## rhombohedral Ge5Te4I [No. 166]
r2SCAN+rVV10 results
ω_p,a: 3.38 eV
plasma energy along the b direction: 3.38 eV
ħω_p,c: 4.53 eV
maximum directional plasma frequency ω_p,max: 4.53 eV

## KHfSb [P4/nmm]
DFT (r2SCAN) results
ω_p,a: 1.95 eV
plasma energy along the b direction: 1.95 eV
ħω_p,c: 0.23 eV

## Ge2AsTe6 [C2/c]
r2SCAN+rVV10 results
ω_p,a: 2.81 eV
plasma energy along the b direction: 2.58 eV
ħω_p,c: 2.22 eV
maximum directional plasma frequency ω_p,max: 2.90 eV

## Na6GaGe2 [R-3m]
r2SCAN+rVV10 results
ω_p,a: 1.83 eV
plasma energy along the b direction: 1.83 eV
ħω_p,c: 4.40 eV
maximum directional plasma frequency ω_p,max: 4.40 eV